Computed values

* B1 YSb: derived from the Boltzmann equation for a metal (on r2SCAN's electron-phonon coupling, with PBEsol's spin-orbit correction) phonon-limited mass resistivity at 300 K 162.5 μΩ cm g/cm³